{"compound": "FrCsKLaI6", "space_group": "F-43m", "method": "PET-MAD-S 1.6+D3(BJ) (machine-learned potential)", "formation energy per atom [eV per atom]": -1.96}
{"compound": "B1 MgO", "system": "valence-band holes", "method": "HSE06 with spin–orbit coupling", "Seebeck coefficient (1e+18 cm⁻³ doping, 900 K) [μV/K]": 846, "Seebeck coefficient (1e+19 cm⁻³ doping, 900 K) [μV/K]": 648, "Seebeck coefficient (1e+20 cm⁻³ doping, 900 K) [μV/K]": 450, "Seebeck coefficient (1e+21 cm⁻³ doping, 900 K) [μV/K]": 257}
{"compound": "Sc6PdSb2", "space_group": "P-62m", "method": "r²SCAN", "magnitude of CQ(Sb) [MHz]": 13.8, "highest zero-field quadrupole resonance frequency of the Sb nuclei [MHz]": 4.15}
{"compound": "Na2TiF5", "space_group": "P21/c", "method": "r²SCAN+U", "Ti 3d orbital occupancy per atom": 2.0, "VBM-referenced center of mass of the occupied Ti 3d partial DOS [eV]": -3.58, "F 2p orbital occupancy per atom": 5.7, "VBM-referenced center of mass of the occupied F 2p partial DOS [eV]": -5.51}
{"compound": "ordered Mg0.75Cd0.25O", "space_group": "P4/mmm", "system": "in the Mg3ZnO4 lattice", "method": "HSE06", "calculated direct gap Eg,dir [eV]": 5.310}
{"compound": "KFeRhCl6", "space_group": "P312", "method": "r²SCAN+U+rVV10", "net magnetization [T]": 0.20}
{"compound": "CuAgHgSnS2Se2", "space_group": "P1", "method": "r²SCAN", "mass density [g cm⁻³]": 6.030, "average distance from each atom to its closest neighbor [Å]": 2.434, "cell length a [Å]": 7.143, "lattice parameter b [Å]": 7.189, "cell length c [Å]": 8.106, "mean bond length at the Cu site for 4-fold coordination [Å]": 2.379}
{"compound": "Pa3P4", "space_group": "I-43d", "system": "neutral Pa vacancy, 28-atom cell", "method": "revTPSS", "N(E) within ~0.4 eV of EF [states/eV per atom]": 1.119}
{"compound": "Pm-3m MgAg(100) on Fm-3m PaAs(100)", "method": "r²SCAN+rVV10", "work per unit area to separate the interface into two free surfaces [J/m^2]": 1.52, "shortest interatomic distance across the interface [Å]": 2.60, "ΔΦ (film relative to the substrate) [eV]": 0.80}
{"compound": "CsU2(PO4)3", "space_group": "P21/c", "method": "r²SCAN+U", "conduction-band density-of-states effective mass [m_e]": 18, "conduction-band effective DOS at 300 K [cm^-3]": 1.9e+21, "spacing of the two lowest conduction bands in the spin channel of the CBM [eV]": 0.00, "ΔE from CBM to opposite-spin CBM [eV]": 0.87, "hole effective mass [m_e]": 47, "hole DOS mass mdh [m_e]": 11}
{"compound": "TlF3(010) with a NbSe2(0001) overlayer", "method": "r²SCAN+rVV10 with HSE06 band edges", "remark": "this method failed a lab check: a barrier's change between two metals on one substrate", "n-type Schottky barrier [eV]": -0.271, "p-type Schottky barrier [eV]": 3.51}
{"compound": "CaCePd2As2", "space_group": "P-3m1", "method": "PET-OMat-S (machine-learned potential)", "remark": "without LO-TO splitting", "highest phonon wavenumber at q = 0 (without LO–TO splitting) [cm⁻¹]": 208}
{"compound": "GeSi5N8", "space_group": "F-43m", "system": "+1.6% uniaxial strain along [111]", "method": "PBEsol", "mean atomic volume [Å³/atom]": 8.6}
{"compound": "CeBiO2Cl2", "space_group": "P4mm", "method": "r²SCAN+U shifted to the HSE06 gap", "no(589 nm)": 2.20, "real part of the refractive index for E ∥ c at 589 nm": 2.12}
{"compound": "Hf3TiZn4", "space_group": "P4/mmm", "method": "r²SCAN", "mean atomic volume [Å³/atom]": 17.0}
{"compound": "6H-CdI2", "space_group": "P-3m1", "method": "r²SCAN+rVV10", "elastic constant C11 [GPa]": 45.2, "elastic constant C12 [GPa]": 17.4, "elastic constant C13 [GPa]": 8.5, "elastic constant C33 [GPa]": 22.7, "elastic constant C44 [GPa]": 5.8, "elastic constant C14 [GPa]": -0.3}
{"compound": "Th8In", "space_group": "I4/mmm", "method": "r²SCAN", "formation energy per atom [eV per atom]": -0.05}
{"compound": "Hf7Sb2As2", "space_group": "Imm2", "method": "r²SCAN", "absorptive part ε2 of the interband dielectric function averaged from 800 to 2500 nm": 30}
{"compound": "Co3Sn5Ge", "space_group": "C2/m", "method": "r²SCAN", "N_3d(EF) of Co in states/(eV·Co atom)": 0.39, "N_5s(EF) of Sn in states/(eV·Sn atom)": 0.028, "N_5p(EF) of Sn in states/(eV·Sn atom)": 0.16, "N_4s(EF) of Ge in states/(eV·Ge atom)": 0.035, "N_4p(EF) of Ge in states/(eV·Ge atom)": 0.11}
{"compound": "L12 TaIr3", "space_group": "Pm-3m", "system": "Pt atom occupying an Ir lattice site (PtIr), 1 in every 24 substituted", "method": "PBEsol", "ΔE_sub [eV]": 0.00}
{"compound": "YbRhSn (10-10)", "space_group": "P-62m", "system": "Yb termination above Rh", "method": "r²SCAN", "specific surface energy [J/m^2]": 1.30}
{"compound": "RbTlRuBr6", "space_group": "P312", "method": "r²SCAN+rVV10", "Rb 4p orbital occupancy per atom": 6.0, "VBM-referenced center of mass of the occupied Rb 4p partial DOS [eV]": -10.59, "Tl 6s orbital occupancy per atom": 1.4, "VBM-referenced center of mass of the occupied Tl 6s partial DOS [eV]": -5.53, "Tl 6p orbital occupancy per atom": 1.2, "Ru 4d orbital occupancy per atom": 6.9}
{"compound": "Lu4PdGa12", "space_group": "Im-3m", "method": "r²SCAN", "DOS at the Fermi level [per eV per atom]": 0.16}
{"compound": "ZrTiC", "space_group": "C2/m", "method": "r²SCAN", "unscreened Drude plasma energy [eV]": 3.35, "lowest principal unscreened plasma frequency [eV]": 2.51, "energy of the lowest-lying plasmon [eV]": 17.06, "total solar absorptance of an opaque surface [%]": 49, "fraction of daylight transmitted by a 10-nm-thick film [%]": 36, "width of the hyperbolic region [eV]": 0.00}
{"compound": "Mn2GaCr3Se8 (0001)", "space_group": "R-3m", "method": "r²SCAN", "work function Φ [eV]": 5.37}
{"compound": "LaMg3As3", "space_group": "P63/mmc", "method": "HSE06 with spin–orbit coupling", "intrinsic Seebeck coefficient at 600 K with DOS scattering [μV/K]": -464, "intrinsic Seebeck coefficient at 900 K with DOS scattering [μV/K]": -381}
{"compound": "ordered Sc0.125Al0.875N", "space_group": "Cm", "system": "Al vacancy (VAl), Wyckoff site 2a, x = 0.51, y = 0, z = 0.01", "method": "HSE06", "remark": "further charges may be stable", "PL FWHM (300 K, electron capture, initial charge -2) [eV]": 0.55}
{"compound": "LiLu2RuO6", "space_group": "P21/c", "system": "-1.6% uniaxial deformation along [010]", "method": "HSE06", "d_max from Lu to its first coordination shell [Å]": 2.877, "average strain perpendicular to the loading direction [%]": 0.792}
{"compound": "K2CaHgBr6", "space_group": "R3", "method": "r²SCAN with spin–orbit coupling", "r²SCAN bandgap including SOC [eV]": 2.55}
{"compound": "InPS4", "space_group": "I-4", "method": "r²SCAN", "compression modulus [GPa]": 22}
{"compound": "SrLa2Se4", "space_group": "Fd-3m", "method": "r²SCAN+rVV10", "phonon free energy at 50 K [meV per atom]": 20, "phonon free energy at 100 K [meV per atom]": 13, "phonon free energy at 200 K [meV per atom]": -14, "phonon free energy at 298 K [meV per atom]": -53, "phonon free energy at 600 K [meV per atom]": -218, "phonon free energy at 1000 K [meV per atom]": -495}
{"compound": "MgZnGeO4", "space_group": "P4122", "method": "r²SCAN", "distance between the nearest germanium and oxygen atoms [Å]": 1.86, "distance between the nearest zinc and oxygen atoms [Å]": 1.96, "distance between the nearest magnesium and oxygen atoms [Å]": 2.03}